* Bi2Sb2C3H6Te5Cl2 (#1): r²SCAN with spin-orbit coupling conduction-band-edge spin splitting calculated with r²SCAN 40 meV, CBM k-linear spin-splitting strength (r2SCAN+SOC) 1.34 eV Å, Rashba contribution to the spin texture at the conduction band edge (r2SCAN) 98 %, fraction of the CBM spin texture along a single axis (r2SCAN) 52 %, overall proportion of CBM spin polarization along one axis from r2SCAN 52 %, r2SCAN VBM valley splitting 0.000 meV